vdW-DF-cx run on TlSbP2Se6 (R3) finished: unit cell volume (hexagonal axes, Z = 3) = 813.3 Å³
DFT (r2SCAN) run on Al3AuLa2 (P6_3/mmc) finished: cell volume V (Z = 2) = 262.8 Å³, volume per atom = 21.90 Å³
DFT (r2SCAN) run on InCoO3 (Cmcm) finished: unit cell volume = 229.4 Å³, number of formula units Z = 4
DFT (r2SCAN) run on AlZnLi4 (P3m1) finished: unit cell volume (Z = 1) = 95.46 Å³
vdW-DF-cx run on CoN2 (P-3m1) finished: unit cell volume (Z = 1) = 24.92 Å³
vdW-DF2 run on NiFeY2Ge4 (Amm2) finished: unit cell volume = 313.8 Å³, number of formula units Z = 2
DFT (PBEsol) run on Bi3Hg4Ba4K4Sb (P-43m) finished: cell volume V = 560.0 Å³, number of formula units Z = 1
BEEF-vdW run on AuRb2I (P4/mmm) finished: unit-cell volume (4 atoms) = 172.8 Å³, volume per atom = 43.20 Å³